tetragonal Al₂YLuO₆ [P4/mmm] / HSE06@PBE / theoretical band gap Eg: 4.79 eV
trigonal Al₂SrGe₂ [P-3m1], lattice parameters set to CaAl₂Ge₂ values / DFT-PBEsol / phonon-limited basal-plane resistivity at 300 K: 36.83 μΩ cm / ρph(300 K) along c: 69.52 μΩ cm / electron-phonon interaction constant lambda: 0.195 / electronic MFP λe (T = 300 K): 14.89 nm